formula	space group	functional	result	expt.
Ga$_3$ZnRh$_4$Y$_2$	P-4m2, tetragonal	r²SCAN	absorption of a small sphere in water (400 to 700 nm) 18 μm²/μm³; absorption of a small sphere in water (700 to 1350 nm) 4.8 μm²/μm³	-
film of cubic Na (110) on rhombohedral GeSb$_2$Te$_4$ (0001)	-	r2SCAN+rVV10	shortest distance across 3.04 Å; interface dipole -1.18 eV	-
zincblende ZnS	-	HSE	electronic permittivity 5.14; refractive index 2.27; birefringence 0.000; reflectance below the gap 0.150; electronic polarisability 5.42 Å³ per formula unit	electronic permittivity = 5.07 (zincblende), refractive index = 2.35 (cubic, at 633 nm, bulk); ZnS (wurtzite, P63mc): size of the birefringence = 0.02
KCu4AsS4	P21	r²SCAN	shear modulus 20.8 GPa; Young's modulus 54.4 GPa; Poisson ratio 0.31; density 4.26 g/cm³; hydrostatic bulk modulus 45.5 GPa; universal anisotropy index 0.35	-